| Formula | Symmetry | Theory | Result |
|---|---|---|---|
| NiSO4 | Cmcm | r2SCAN+U | 1D u_rms(Ni) at 298 K 0.072 angstrom; 1D u_rms(S) at 298 K 0.063 angstrom; 1D u_rms(O) at 298 K 0.083 angstrom |
| Na5MnO4 | Pmn21 | r2SCAN+U | 1D u_rms(Na) at 298 K 0.119 angstrom; 1D u_rms(Mn) at 298 K 0.082 angstrom; 1D u_rms(O) at 298 K 0.100 angstrom |